Simulation summary

r²SCAN run on beryllium carbonate (BeCO3) in P4_2/mnm finished: unit cell volume (Z = 4) = 238.2 Å³
LDA run on Mn2BiSbSe4I2 in Cm finished: cell volume V = 512.6 Å³, number of formula units Z = 2
LDA run on MnCoHfSi2 in I-4m2 finished: cell volume V = 130.5 Å³, number of formula units Z = 2, volume per atom = 13.05 Å³
r²SCAN+SOC run on intermetallic Ti2NbZn in I4/mmm finished: cell volume V = 130.9 Å³, number of atoms in the cell = 8
SevenNet-l3i5 (machine-learned potential) run on Sn5Ge4Si in R3m finished: conventional cell volume (hexagonal axes) = 877.2 Å³, number of atoms in the cell = 30
PET-OMat-S (machine-learned potential) run on Rh2Ni3Al10 in P4/mmm finished: unit cell volume (15 atoms) = 238.5 Å³
GFN1-xTB (tight binding) run on In4P3N in P-43m finished: volume of the conventional unit cell = 193.9 Å³, number of formula units Z = 1, volume per atom = 24.23 Å³
r²SCAN run on sodium strontium fluoride Na2SrF4 in I4_1/amd finished: volume of the conventional unit cell = 395.9 Å³, number of atoms in the cell = 28
HSE06+D3 run on Sr(AsF6)2 in P-4m2 finished: unit cell volume = 227.6 Å³, number of atoms in the cell = 15
HSE06 run on Cs2Rb2Mg4Sb3As in I4mm finished: volume of the conventional unit cell = 825.1 Å³, number of formula units Z = 2
r²SCAN run on intermetallic HfMoFe in Imma finished: cell volume = 194.5 Å³, number of atoms in the cell = 12
PET-OMat-S (machine-learned potential) run on half-Heusler ErNiBi in F-43m finished: unit cell volume = 267.7 Å³, number of atoms in the cell = 12
r²SCANh run on tantalum oxynitride (TaON) in Pca2_1 finished: volume of the conventional unit cell = 124.0 Å³, number of atoms in the cell = 12
r²SCAN run on LiNi4O8 in F-43m finished: unit cell volume (Z = 4) = 499.2 Å³, volume per atom = 9.600 Å³
r²SCAN+D3(BJ) run on beta-tungsten finished: unit cell volume = 127.7 Å³, number of atoms in the cell = 8
PET-OMat-S+D3(BJ) (machine-learned potential) run on C12H24N2S2 in P-1 finished: unit-cell volume (Z = 1) = 354.1 Å³
r²SCAN+rVV10 run on HfTaTe4 in C2/m finished: volume of the unit cell (Z = 2) = 346.1 Å³
r²SCAN run on intermetallic ReAl12 in Im-3 finished: unit cell volume = 418.8 Å³, number of formula units Z = 2
MACE-MPA-0 (machine-learned potential) run on In2HfCl2Br4 in C2/m finished: unit-cell volume (18 atoms) = 627.5 Å³
SevenNet-l3i5 (machine-learned potential) run on Ba2AlSbO6 in P4/mmm finished: volume of the unit cell = 133.0 Å³, number of atoms in the cell = 10, volume per atom = 13.30 Å³
PW91 run on GaAlS3 in Cm finished: volume of the conventional unit cell (20 atoms) = 392.3 Å³, volume per atom = 19.61 Å³
MACE-MPA-0 (machine-learned potential) run on cubic Mn3Ga in Fm-3m finished: unit cell volume (16 atoms) = 198.6 Å³, volume per atom = 12.42 Å³
GGA-PBEsol run on InGaAsSb in Cc finished: unit cell volume (16 atoms) = 451.2 Å³, volume per atom = 28.20 Å³
BLYP run on hcp Pd in P63/mmc finished: cell volume V = 32.90 Å³, number of atoms in the cell = 2, volume per atom = 16.45 Å³